First-principles data

r²SCAN+rVV10 predicts that Cu2Ta2Se5 [P21/m] has a cell volume V of 364.1 Å³ and a number of formula units Z of 2. r²SCAN predicts that Sn$_2$PbBaO$_6$ [P4/mmm] has a unit cell volume of 138.7 Å³ and a number of formula units Z of 1. r²SCAN+D3(BJ)-ATM predicts that BiSeI [Cmc2$_1$] has a volume of the unit cell of 421.5 Å³ and a number of atoms in the cell of 12. PET-MAD-S 1.6 (machine-learned potential) gives Cd$_6$S$_2$Se$_3$Te [Pm] a cell volume of 343.1 Å³ and a number of formula units Z of 1. r²SCAN gives HfSr$_4$N$_4$ [P$\bar{1}$] a conventional cell volume (Z = 2) of 351.2 Å³ and a volume per atom of 19.51 Å³. r²SCAN predicts that OsRe$_4$C [R$\bar{3}$m] has a unit cell volume (hexagonal axes, Z = 3) of 235.4 Å³ and a volume per atom of 13.08 Å³. Stillinger-Weber (force field) predicts that Cd$_2$STe [P3m1] has a unit-cell volume of 116.5 Å³, a number of formula units Z of 1 and a volume per atom of 29.13 Å³. r²SCAN gives GaAlNP [R3m] a unit cell volume (hexagonal axes, Z = 3) of 184.1 Å³ and a volume per atom of 15.34 Å³. PET-OMat-S (machine-learned potential) gives Fe2Zn2OSe3 [C222] (remark: doubtful: the cell isn't fully relaxed) a unit-cell volume (Z = 2) of 313.1 Å³. r²SCAN+D3(BJ)-ATM gives Zr$_3$N$_2$O$_3$ [Cmcm] a conventional cell volume of 456.2 Å³ and a number of formula units Z of 4. r²SCAN+D3(BJ) gives 1T-HfSe2 [P-3m1] a cell volume V (Z = 1) of 75.65 Å³ and a volume per atom of 25.22 Å³. AM05 predicts that Al$_2$Co$_3$W [P4/mmm] has a unit cell volume of 69.70 Å³ and a number of atoms in the cell of 6. PET-OMat-S (machine-learned potential) predicts that ZnCdSSe [R3m] has a cell volume V (hexagonal axes) of 298.2 Å³ and a number of formula units Z of 3. r²SCAN gives Ta$_9$B$_4$C$_7$ [R$\bar{3}$m] a unit cell volume (hexagonal axes) of 630.6 Å³ and a number of atoms in the cell of 60. PET-OMat-S+D3(BJ) (machine-learned potential) predicts that Au$_2$N$_4$TeSe [P1] has a volume of the unit cell of 200.3 Å³ and a number of formula units Z of 1. r²SCAN gives Bi$_3$Pt$_4$Sc$_4$Sb [P$\bar{4}$3m] a unit cell volume of 269.5 Å³ and a number of formula units Z of 1. SevenNet-0 (machine-learned potential) predicts that ordered Zr$_{0.5}$Ti$_{1.5}$Ge [Fmm2] has a unit cell volume (24 atoms) of 424.2 Å³. r²SCAN gives Zn$_6$Au$_6$Y [Immm] a volume of the unit cell of 433.2 Å³ and a number of formula units Z of 2. r²SCAN predicts that EuSrH$_2$Br$_2$ [P4mm] has a conventional cell volume (Z = 1) of 127.7 Å³. r²SCAN gives IrZr$_2$ [I4/mcm] a unit cell volume of 244.8 Å³ and a number of formula units Z of 4. r²SCAN+rVV10 predicts that Sn$_3$Rb$_2$Br$_8$ [C2/m] has a unit cell volume of 996.1 Å³, a number of atoms in the cell of 26 and a volume per atom of 38.31 Å³. r²SCAN gives AgSn [R-3m] a cell volume (hexagonal axes) of 131.2 Å³ and a number of atoms in the cell of 6. r²SCAN predicts that SnPb [P4/mmm] has a cell volume of 61.97 Å³ and a number of atoms in the cell of 2. HSEsol gives SnMgLi$_2$GeTe$_4$ [R3m] a unit-cell volume (hexagonal axes) of 693.9 Å³ and a number of atoms in the cell of 27.